Q: What does PET-OMat-S (machine-learned potential) give for CuNi2Au3Ag3In6 (R3)?
A: The formation energy is -0.07 eV/atom.

Task: estimate the PBEsol result for tetragonal Ta5Mn3 (P4/mmm).
Answer: formation energy -0.20 eV/atom

Q: What does r2SCAN give for Sr3Cu2Ge3 (Pnma)?
A: The formation energy is -0.50 eV/atom.

Task: estimate the r2SCAN+rVV10 result for tetragonal Sc2GeSi2 (P4/mbm).
Answer: formation energy -0.62 eV/atom

Q: What does r2SCAN give for cubic V6IrPd (Pm-3)?
A: The formation energy is -0.35 eV/atom.

Task: estimate the PET-OMat-S (machine-learned potential) result for tetragonal CoAlSi (P4/nmm).
Answer: formation energy -0.48 eV/atom

Task: estimate the rev-vdW-DF2 result for cubic Ti6Pt7Al16 (Fm-3m).
Answer: formation energy -0.81 eV/atom

Q: What does r2SCAN give for rhombohedral CaY2ZrO6 (R3)?
A: The formation energy is -3.75 eV/atom.

Q: What does r2SCAN+rVV10 give for hexagonal Cu6InGe (P-6m2)?
A: The formation energy is 0.01 eV/atom.

Task: estimate the r2SCAN+SOC result for Zn3CdSn8 (Pm-3m).
Answer: formation energy 0.16 eV/atom

Task: estimate the r2SCAN+U result for monoclinic TiNbO4 (C2/m).
Answer: formation energy -3.08 eV/atom

Q: What does r2SCAN+rVV10 give for orthorhombic Si4TeSe3 (Pmn21)?
A: The formation energy is 0.16 eV/atom.

Task: estimate the rVV10 result for orthorhombic tetraphosphorus triselenide (Pnma).
Answer: formation energy -0.01 eV/atom

Task: estimate the r2SCAN result for HfFeRh2 (I4/mmm).
Answer: formation energy -0.58 eV/atom

Task: estimate the MS2 result for Ga5Al2PAs6 (R3m) (remark: doubtful: it includes the strain energy of another functional's geometry).
Answer: formation energy -0.43 eV/atom

Task: estimate the r2SCAN result for orthorhombic Pd5PtAu6 (Immm).
Answer: formation energy -0.07 eV/atom

Q: What does optB86b-vdW give for Y3O3(OH)Se (R-3m)?
A: The formation energy is -3.05 eV/atom.

Task: estimate the HSE06 result for rhombohedral ZnPb3Te4 (R3m).
Answer: formation energy -0.35 eV/atom

Task: estimate the r2SCAN+D4 result for wolframite-type manganese molybdate.
Answer: formation energy -2.21 eV/atom
In the lab, MnMoO4 (C2/m) shows a formation enthalpy of -284.8 kcal/mol (298 K, solution calorimetry).

Q: What does PBE+D3 give for α-zirconium tungstate (remark: D3 may have made this false)?
A: The formation energy is -2.47 eV/atom.

Q: What does r2SCAN give for Gd2Al3Ge4 (Cmce)?
A: The formation energy is -0.47 eV/atom.

Task: estimate the PET-MAD-S 1.6 (machine-learned potential) result for rhombohedral MoW2B6 (R-3m).
Answer: formation energy -0.14 eV/atom

Task: estimate the r2SCAN+rVV10 result for rock-salt strontium oxide (Fm-3m).
Answer: formation energy -3.04 eV/atom
Experimentally, it has a formation enthalpy of -140.5 kcal/mol (298 K).

Q: What does HSE06+D3 give for trigonal CaZn2P2 (P-3m1)?
A: The formation energy is -0.84 eV/atom.

Task: estimate the r2SCAN result for cubic Ca12Pd6Sn (Im-3).
Answer: formation energy -0.54 eV/atom

Task: estimate the HSE06 result for TiGeO4 (I-4).
Answer: formation energy -2.42 eV/atom

Q: What does PET-OMAD-S (machine-learned potential) give for CaPd5AlGa (Cmcm)?
A: The formation energy is -0.74 eV/atom.

Task: estimate the r2SCAN+rVV10 result for trigonal V2SSeTe2 (P3m1).
Answer: formation energy -0.72 eV/atom

Task: estimate the r2SCAN+U result for monoclinic Ra2Mn(OH)6 (P21/c).
Answer: formation energy -1.79 eV/atom

Q: What does r2SCAN give for Nb4MnGaSi2 (I4/mcm)?
A: The formation energy is -0.53 eV/atom.

Task: estimate the r2SCAN+rVV10 result for AgC3ON3 (Pbca).
Answer: formation energy 0.39 eV/atom

Task: estimate the r2SCAN+rVV10 result for NaHfVSe4 (Cm).
Answer: formation energy -1.31 eV/atom